Calculated properties

We ran r²SCAN on cubic CsHgCl3 (space group Pm-3m) and found that its density of states within about 0.2 eV of the Fermi level is 0.069 states/eV per atom.
We ran r²SCAN on the (102) surface of Ag2GaBS4 (space group I-4) (ending in 2 S over Ag2GaBS and, on the other side, ending in S over Ag2GaBS) and found that its mean surface energy is 0.42 J/m², its filled surface states above valence top is 0.37 eV, its empty surface states below conduction bottom is 0.22 eV and its mean tensile surface stress averaged over directions is 0.3 N/m.
We ran r²SCAN on ZrNi2Zn3 (space group P6/mmm, No. 191) and found that its elastic constant (C11) is 233 GPa, its elastic constant (C12) is 111 GPa, its elastic constant (C13) is 96.9 GPa, its elastic constant (C33) is 260 GPa and its elastic constant (C44) is 68.7 GPa.
We ran r²SCAN on Na2CeYS4 (space group P2/m, No. 10) and found that its electron density of states mass is 0.68 m_e, its effective density of conduction states at 300 K is 1.4e+19 per cm³, its distance to the next conduction band of its spin is 0.03 eV, its distance to the conduction bottom of the other spin is 0.09 eV, its hole mass is 41 m_e and its hole density of states mass is 14 m_e.